DFT results

Compound  Symmetry  Functional  Remark  Result
lanthanum yttrium telluride (LaYTe$_3$)  Cmcm  r2SCAN meta-GGA  -  net moment per formula unit 0.00 μB
BaRh$_4$Sn$_{12}$ intermetallic  Im-3  r2SCAN meta-GGA  -  net magnetic moment 0.00 μB/formula unit
CsScMnI6  P312  MS1  another spin order may be lower  total magnetic moment 5.00 μB per formula unit
L10 NiPt  P4/mmm  PBEsol+SOC  -  net moment per formula unit 0.85 μB
nickel molybdenum nitride (Ni$_2$Mo$_3$N$_6$)  P6$_3$/mcm  r2SCAN meta-GGA  -  magnetic moment 0.00 μB/formula unit
FeO(SeO$_4$)  P4/n  r²SCAN+U  -  net magnetic moment 0.00 μB per formula unit
thallium silver aluminum selenide (TlAg$_2$AlSe$_4$)  I-4  r²SCAN+rVV10  -  net magnetic moment 0.00 μB/formula unit
Bi$_2$OS$_2$  P4/nmm  vdW-DF3-opt2  -  magnetic moment 0.00 μB/formula unit
GdV intermetallic  C2/m  r2SCAN meta-GGA  the magnetic order is undecided  net magnetisation per formula unit 8.1 μ_B
cesium palladium uranium sulfide (Cs$_2$Pd$_4$U$_6$S$_{17}$)  P4/mnc  r2SCAN meta-GGA  -  magnetic moment per formula unit 12.00 μB
Li2Au2Sn  R-3m  GGA-PBEsol  -  total magnetic moment 0.00 μB/formula unit
Ti$_2$NbZn intermetallic  I4/mmm  r2SCAN meta-GGA  the magnetic order is undecided  total magnetic moment per formula unit 0.66 μB
MgNb2O4  Imm2  r2SCAN meta-GGA  -  total spin moment 0.00 μB/formula unit
MnFe$_2$Pb$_3$ intermetallic  Cmmm  r2SCAN meta-GGA  another spin order may be lower  magnetic moment per formula unit 9.60 μB
lanthanum rhodium silicide (LaRh$_2$Si$_2$)  I4/mmm  r2SCAN meta-GGA  -  net magnetisation per formula unit 0.00 μ_B
calcium molybdenum oxide (Ca$_3$MoO$_6$)  P2$_1$/c  r²SCAN+rVV10  -  total magnetic moment 0.00 μB/formula unit
Sn$_2$PS  P4/mmm  r2SCAN meta-GGA  -  magnetic moment per formula unit 0.00 μB
CsMo$_2$O$_2$(PO$_4$)(P$_2$O$_7$)  P2/c  r²SCAN+U  -  net magnetisation per formula unit 0.00 μ_B
Mn$_2$Au$_3$Zn intermetallic  Cmmm  r2SCAN meta-GGA  -  magnetic moment per formula unit 4.47 μB
cesium sodium chromium fluoride (Cs$_2$NaCrF$_6$)  Fm-3m  TPSS  -  net magnetic moment 3.0 μB per formula unit
Rb$_2$(NH$_2$)Cl  Pmn2$_1$  r²SCAN+rVV10  -  magnetic moment 0.00 μB per formula unit
bismuth indium sulfide (BiInS$_3$)  Pnma  HSE06+D3  -  magnetic moment 0.00 μB/formula unit
silver platinum fluoride (Ag$_2$PtF$_8$)  C2/m  r2SCAN meta-GGA  -  magnetic moment 0.00 μB per formula unit
BaMn2P2  I4/mmm  r²SCAN+rVV10  -  magnetic moment 0.00 μB/formula unit
MgNiGeO$_4$  Imma  PBE+U  -  magnetic moment 0.00 μB/formula unit
W2CoNi  I4/mmm  GGA-PBEsol  -  total spin moment 0.21 μB per formula unit
rubidium erbium gallium fluoride (Rb$_2$ErGaF$_6$)  Fm-3m  r²SCAN+rVV10  4f moments left out  magnetic moment 0.00 μB/formula unit
titanium niobium oxide (TiNbO$_4$)  I-4m2  GGA-PBEsol  -  total spin moment per formula unit 0.61 μB
lanthanum scandium rhodium antimonide (La$_2$ScRh$_4$Sb$_3$)  P-4m2  r2SCAN meta-GGA  -  magnetic moment per formula unit 0.00 μB
Cd$_2$InSbTe$_2$  Imm2  r2SCAN meta-GGA  -  net magnetisation per formula unit 0.00 μ_B
rubidium copper manganese telluride (RbCuMnTe$_2$)  I-4m2  r²SCAN+rVV10  -  magnetic moment per formula unit 0.00 μB
Ba$_6$Ga$_2$O$_3$N$_4$  P-1  r2SCAN meta-GGA  -  net moment per formula unit 0.00 μB